Simulation summary

Ag2Mg3P2Te (space group P4/mmm, No. 123) | DFT-r2SCAN | enthalpy of formation -0.36 eV/atom
Zn2AgCa (space group R3m, No. 160) | PET-MAD-S 1.6 (machine-learned potential) | enthalpy of formation -0.23 eV/atom
Rb2SiP2 (space group Ibam, No. 72) | MACE-MPA-0 (machine-learned potential) | enthalpy of formation -0.49 eV/atom
ZnAl4O7 (space group C2/c) | DFT-r2SCAN | enthalpy of formation -2.98 eV/atom
Cu2TlAlS4 (space group I-42m) | r²SCAN+rVV10 | enthalpy of formation -0.69 eV/atom
Cd4Sr4SiGe3 (space group I4mm, No. 107) | r²SCAN+SOC | enthalpy of formation -0.50 eV/atom
PbSi6 (space group Cmmm, No. 65) | DFT-r2SCAN | enthalpy of formation 0.03 eV/atom
Se2O (space group C2, No. 5) | r²SCAN+D3(BJ) (remark: doubtful: it relaxed to a cell whose proportions differ from the given one's by over 8%) | enthalpy of formation -0.12 eV/atom